DFT-PBEsol gives LiAgGe (space group P63/mmc) a lowest q = 0 optical phonon frequency ν<sub>opt</sub> (minus sign if imaginary) of 32.01 cm⁻¹, an ab-plane electron-phonon resistivity at 300 K of 23.61 μΩ-cm, a ρ<sub>ph</sub>(300 K) along c of 17.94 μΩ-cm, a total EPC strength λ of 0.780 and a mean free path of electrons at 300 K of 5.986 nm.

DFT (LDA) predicts that an atomically thin sheet of WSeTe (+1.2% biaxial strain in its plane) has a lowest q = 0 optical phonon frequency ν<sub>opt</sub> (minus sign if imaginary) of 141.7 cm⁻¹.

CHGNet 0.3.0 (machine-learned potential) gives PbSnSe<sub>2</sub> (space group #25) (remark: doubtful) a lowest q = 0 optical phonon frequency ν<sub>opt</sub> (minus sign if imaginary) of 19.97 cm⁻¹.

DFT-PBEsol predicts that VTaB<sub>2</sub> (space group #187) has a lowest q = 0 optical phonon frequency ν<sub>opt</sub> (minus sign if imaginary) of 214.9 cm⁻¹, an ab-plane electron-phonon resistivity at 300 K of 35.11 μΩ-cm, a ρ<sub>ph</sub>(300 K) along c of 12.54 μΩ-cm, a total EPC strength λ of 0.188 and a mean free path of electrons at 300 K of 22.77 nm.

DFT (r2SCAN) predicts that tetragonal BaO2 (space group I4/mmm) (-1.2% biaxial strain in the (001) plane) has a lowest q = 0 optical phonon frequency ν<sub>opt</sub> (minus sign if imaginary) of 174.4 cm⁻¹.

DFT-PBEsol predicts that AuPd<sub>2</sub>AgSn<sub>2</sub> (space group #164) has a lowest q = 0 optical phonon frequency ν<sub>opt</sub> (minus sign if imaginary) of 38.39 cm⁻¹, an ab-plane electron-phonon resistivity at 300 K of 19.39 μΩ-cm, a ρ<sub>ph</sub>(300 K) along c of 36.05 μΩ-cm, a total EPC strength λ of 0.608 and a mean free path of electrons at 300 K of 6.446 nm.

GFN1-xTB (tight binding) gives SnSi<sub>3</sub> (space group #115) (+0.75% uniaxial strain along [110]) a lowest q = 0 optical phonon frequency ν<sub>opt</sub> (minus sign if imaginary) of 73.70 cm⁻¹.

rigid-ion Morse (force field) gives K2NiF4-type barium orthostannate (-1.5% biaxial strain in the (001) plane) a lowest q = 0 optical phonon frequency ν<sub>opt</sub> (minus sign if imaginary) of 88.38 cm⁻¹.

MACE-MPA-0 (machine-learned potential) gives YAlN<sub>2</sub> (space group #129) a lowest q = 0 optical phonon frequency ν<sub>opt</sub> (minus sign if imaginary) of -320.8 cm⁻¹.

DFT-PBE gives 4H-germanium (space group #194) (-1.2% biaxial strain in the (0001) plane) a lowest q = 0 optical phonon frequency ν<sub>opt</sub> (minus sign if imaginary) of 47.21 cm⁻¹.

DFT-PBE predicts that fluorite-type CoSi2 (space group Fm-3m) has a lowest q = 0 optical phonon frequency ν<sub>opt</sub> (minus sign if imaginary) of 324.8 cm⁻¹.

GFN1-xTB (tight binding) predicts that anatase titanium dioxide (+1% uniaxial strain along [001]) has a lowest q = 0 optical phonon frequency ν<sub>opt</sub> (minus sign if imaginary) of -93.92 cm⁻¹.